Simulation summary

Calculations on CrNb4S8 in R3m with r2SCAN+rVV10 (remark: the magnetic order is undecided) yield a largest atomic magnetic moment of 2.68 μ_B, a volume magnetization μ_0M of 0.14 T, an absolute DOS spin polarization at E_F of 11 % and an energy by which FM order is favored over the best competing order of 1 meV per magnetic atom. Experiment gives CrNb4S8 (P63/mmc) an ordered moment of 1.5 μB (for Cr, 4.2 K).